DFT (r2SCAN) predicts that the (101̄) monoclinic LaSc₁₁Al₁₂N₂₄ surface (Pm) has a surface energy per unit area of 1.74 J m⁻².
r2SCAN+rVV10 gives monoclinic K₂PuHfTe₄ (P2/m) a PDOS(E_F) of plutonium 6d orbitals per eV per atom of Pu of 0.26, a PDOS(E_F) of plutonium 5f orbitals per eV per atom of Pu of 2.28, a PDOS(E_F) of hafnium 5d orbitals per eV per atom of Hf of 0.80, a PDOS(E_F) of tellurium 5s orbitals per eV per atom of Te of 0.003 and a PDOS(E_F) of tellurium 5p orbitals per eV per atom of Te of 0.069.
DFT (r2SCAN) gives Mg8Pd2Sn3 (Cmmm) a V_zz at the Pd nucleus of -1.91 ×10²¹ V/m², a η_Q(Pd) of 0.06, a magnitude of the Pd quadrupole coupling constant of 30.4 MHz and a highest-frequency Pd NQR line of 9.12 MHz.
r2SCAN+rVV10, against HSE06's band edges predicts that a P_{S} center in triclinic C₅H₇ON₃S·3H₂O (P1̄) has an ionization energy of the deepest defect level, measured from the nearer band edge of 1.72 eV, a donor energy level below the bottom of the conduction band of 2.87 eV, an E_A − E_V of 2.48 eV, a classical capture barrier height in the configuration coordinate diagram of 2.36 eV and a photon energy at the acceptor emission maximum of 2.04 eV.
r2SCAN shifted to the HSE06 gap gives monoclinic CsLa(CO₃)₂ (C2/c) a n at 589 nm along the indicatrix axis 20° from the crystallographic c axis of 1.62, a b-axis refractive index at 589 nm of 1.69 and a RI at 589 nm (vibration direction 41° from a) of 1.72.
DFT (r2SCAN) gives ScRh3Sb2 (C2/m) a V/N of 18.4 Å³/atom.
hybrid DFT (HSE06) predicts that tetragonal CoPd₂Zn (P4mm) (-0.75% biaxial strain in the (001) plane) has a computed band gap of 0.00 eV.
r2SCAN+rVV10 predicts that triclinic Re₂OBr₈ (P1̄) has a magnetic moment per atom of 0.00 μ_B/atom.
DFT (r2SCAN) predicts that tetragonal LaMgCdGe₂ (I4̄m2) has a σ_abs/V for a small spherical nanoparticle in water at λ = 400–700 nm of 14 μm²/μm³ and a σ_abs/V for a small spherical nanoparticle in water at λ = 700–1350 nm of 5.1 μm²/μm³.
hybrid DFT (HSE06) predicts that the (101̄1) rhombohedral NaInS₂ surface (R3̄m) (top layer a half layer of Na, then S, from the bulk band edges) has a valence band maximum below the vacuum level of 5.74 eV.
DFT (r2SCAN) predicts that trigonal SrTaTeO₆ (P3̄1c) has an average net Bader charge per Sr atom of 1.72 e, an average net Bader charge per Ta atom of 2.94 e, an average net Bader charge per Te atom of 2.90 e and an average net Bader charge per O atom of -1.26 e.
DFT (r2SCAN) gives hexagonal palladium silicide (P6̄2m) a Fermi velocity (RMS average) of 7.44 10⁵ m/s, a plasma frequency along the a axis of 4.19 eV, a b-axis plasma frequency of 4.19 eV and a plasma frequency ω_p along c of 4.94 eV.
mBEEF gives monoclinic Sc₁₂SbAsSe₁₀ (C2/m) a near-Fermi-level density of states (DOS, window half-width ≈ 0.4 eV) of 0.581 states/eV per atom.
DFT (r2SCAN) predicts that In4Al2PSb5 (P3m1) has a softest optical mode frequency at q = 0 (negative if unstable) of 25.23 cm^-1.
DFT (r2SCAN) gives orthorhombic Mg₃Ni₂Ge₃ (Cmcm) an average net Bader charge per Mg atom of 1.61 e, an average net Bader charge per Ni atom of -0.83 e and an average net Bader charge per Ge atom of -1.06 e.
r2SCAN+rVV10 gives Cs2PbCu2Br6 (C2/m) a V/N of 34.2 Å³/atom.
r2SCAN+rVV10 predicts that triclinic BSeS (P1̄) has a dE_g/dP of -117 meV/GPa, a computed derivative of the band gap with respect to ln V of 1.35 eV, a computed dE_g^dir/d ln V of 2.14 eV and a modulus of hydrostatic compression of 11.5 GPa.
DFT (r2SCAN) gives tetragonal Y₂MnAg (P4/mmm) a site-projected magnetic moment of Y of -0.13 μB and a site-projected magnetic moment of Mn of 4.20 μB.
r2SCAN+U predicts that orthorhombic nickel sulfate (Pnma) has a max. atomic moment of 1.72 μB, a net magnetization of 0.00 T and an energy advantage of parallel spin alignment over the best alternative arrangement of -7 meV per magnetic atom. In the lab, NiSO4 (orthorhombic, Cmcm) shows an ordered moment of 2.1 μB (for Ni, 4.2 K).
r2SCAN+rVV10 gives monoclinic tin ditelluride (P2₁/m) a dip position in the reflection spectrum of 400 nm and a R at the reflectance dip of 53 %.
DFT (LDA) predicts that Hf3Pd (Pm-3n) has a near-Fermi-level density of states (DOS, window half-width ≈ 0.2 eV) of 1.175 states/eV per atom.
r2SCAN with HSE06 band edges gives a Li_{Ca} center in cubic calcium scandate (Fd3̄m) a free-to-bound emission linewidth at 300 K (electron capture in charge state 0) of 0.71 eV.
DFT (r2SCAN) predicts that monoclinic Rb₃OsO₄(OH)₂ (P2₁/m) has a hull distance of 1 meV/atom, an E_coh per atom of 4.13 eV atom⁻¹, a ρ of 4.68 g/cm3 and a spin-orbit-corrected formation energy per atom of -1.459 eV atom⁻¹.
DFT (r2SCAN) gives orthorhombic BaNiO₂ (Cmcm) an RMS displacement per Cartesian direction of O atoms at 0 K of 5.7 pm, an RMS displacement per Cartesian direction of O atoms at 300 K of 9.5 pm, an RMS displacement per Cartesian direction of Ni atoms at 0 K of 4.0 pm, an RMS displacement per Cartesian direction of Ni atoms at 300 K of 8.3 pm, an RMS displacement per Cartesian direction of Ba atoms at 0 K of 4.0 pm and an RMS displacement per Cartesian direction of Ba atoms at 300 K of 10.7 pm.